Formula	Symmetry	Method	Volume of the conventional unit cell (16 atoms) [Å³]
orthorhombic SnCdTlKSe$_{4}$	No. 23	PET-OMat-S (machine-learned potential)	480.6